Sr₄AgAu₃P₂Sb₂ in Imm2, no. 44 / PBEsol / unit cell volume (24 atoms) 600.3 Å³
Sn₂NbPbO₆ in P4mm, no. 99 / r²SCAN / unit cell volume 146.0 Å³ / number of atoms in the cell 10